DFT results

When CdTe(110) [F-43m] on La<sub>2</sub>Zr<sub>2</sub>O<sub>7</sub>(110) [Fd-3m] is calculated with r2SCAN+rVV10, the work of separation is 0.384 J/m², the shortest distance across is 2.21 Å and the interface dipole is 1.14 eV. When a randomly mixed alloy of Sb<sub>2</sub>S<sub>2.25</sub>Se<sub>0.75</sub> [Pnma] is calculated with r2SCAN+rVV10, the volume is 25.6 Å³/atom. When La4GeSi3 [Pmm2] (+0.75% biaxial strain in the (001) plane) is calculated with DFT (r2SCAN), the volume is 26.5 Å³/atom. When Y4RuSe3 [Cmmm] is calculated with DFT (r2SCAN), the electrons per atom (filled shells, Y 4d) is 2.0, the band centre from the Fermi level (filled shells, Y 4d) is -3.10 eV, the electrons per atom (filled shells, Ru 4d) is 7.6, the band centre from the Fermi level (filled shells, Ru 4d) is -2.00 eV, the electrons per atom (filled shells, Se 4p) is 4.7 and the band centre from the Fermi level (filled shells, Se 4p) is -4.58 eV.